Calculated properties

ScPtGa in Pnma
functional: DFT-r2SCAN
crystal density: 9.94 g/cc
formation energy with respect to competing phases: -67 meV per atom
cohesive energy per atom: 5.33 eV atom⁻¹
electronic density of states at the Fermi level N(EF): 0.43 per eV per atom